First-principles data

Q: What does DFT-r2SCAN give for PdLi₃H₂ in P4/mmm (remark: the magnetic order is undecided)?
A: The total magnetic moment per formula unit is 0.44 μB.

Task: estimate the DFT-r2SCAN result for Ni₄ZrLuB in F4̄3m.
Answer: M_tot per f.u. 0.00 Bohr magnetons

Task: estimate the DFT-PBE result for Fe6GaSn in P4/mmm (remark: another spin order may be lower).
Answer: total magnetic moment 13.36 μB/formula unit

Q: What does DFT-HSE06 give for KGaTe in Imma?
A: The net moment is 0.00 μB/formula unit.

Task: estimate the DFT-r2SCAN result for Dy2Ho2Ir3 in R-3m (remark: 4f moments left out).
Answer: net moment 0.00 μB/formula unit

Q: What does DFT-r2SCAN give for Zn₁₅CdAg₅Cu₁₅Mg₄ in R3̄m?
A: The total magnetic moment is 0.00 μB/formula unit.

Q: What does DFT-r2SCAN give for Mg12C15H16I8Br16 in P1?
A: The net magnetisation is 0.00 μB per formula unit.

Task: estimate the r2SCAN+rVV10 result for PuHCl₆ in C2/c.
Answer: magnetic moment per formula unit 3.00 μB

Task: estimate the DFT-PBEsol result for PrFe2 in Fd-3m (remark: doubtful).
Answer: magnetic moment 1.04 μB per formula unit

Q: What does DFT-r2SCAN give for Sn₂GeO₆ in P4₂/mnm?
A: The M_tot per f.u. is 0.00 Bohr magnetons.

Task: estimate the PBE+U result for NiKCs₂F₅ in P4/mbm (remark: another spin order may be lower).
Answer: net moment 2.00 μB/formula unit

Task: estimate the DFT-r2SCAN result for CuSr₂Si₂O₇ in P4̄2₁m (remark: other calculations of this phase find no net moment).
Answer: magnetic moment 1.00 μB per formula unit

Q: What does DFT-r2SCAN give for Y₄CN in Imma?
A: The magnetic moment per formula unit is 0.00 μB.

Q: What does r2SCAN+U give for V₄Ag₃O₁₂ in P2/c (remark: the magnetic order is undecided)?
A: The magnetic moment is 1.00 μB per formula unit.

Q: What does r2SCAN+U give for CoBa₂TeO₆ in Fm3̄m?
A: The magnetic moment per formula unit is 0.00 μB.

Task: estimate the DFT-r2SCAN result for Co₃DySi₂ in P6/mmm (remark: 4f moments left out).
Answer: magnetic moment 0.00 μB/formula unit

Q: What does r2SCAN+rVV10 give for Y₂Te₃ in Fddd?
A: The magnetic moment is 0.00 μB per formula unit.

Task: estimate the DFT-r2SCAN result for LiBC₂O₆ in I4̄2d.
Answer: net moment per formula unit 0.00 μB

Task: estimate the r2SCAN+rVV10 result for ZnTe in P4/nmm.
Answer: magnetic moment per formula unit 0.00 μB

Q: What does DFT-r2SCAN give for BePtSr in P2₁3?
A: The magnetic moment per formula unit is 0.00 μB.

Q: What does r2SCAN+rVV10 give for NaGdMg₂B₈F₃₂ in C2/m (remark: the magnetic order is undecided)?
A: The total spin moment is 7.00 μB per formula unit.

Q: What does r2SCAN+rVV10 give for BaPdCl6 in R-3m?
A: The total spin moment per formula unit is 0.00 μB.

Task: estimate the r2SCAN0 result for Al₃LiCs₂F₁₂ in P4₃32.
Answer: total spin moment per formula unit 0.00 μB

Q: What does DFT-r2SCAN give for RuSc₃N in Pm3̄m?
A: The total spin moment is 0.00 μB/formula unit.